First-principles data

With r2SCAN with HSE06 band edges, we obtain for an Ir-site vacancy in trigonal CaIr2P2 (space group P3_221) (Wyckoff site 3b, x = 0.49, y = 0, z = 1/6, optimal growth conditions for forming the defect) a formation energy with the Fermi level at midgap of 1.48 eV.